Computed values

According to r2SCAN meta-GGA, CaLaGaO4 [Pnma] has a density of 4.80 g/cm³, an energy above competing phases of -15 meV/atom and a cohesive energy of 5.94 eV/atom.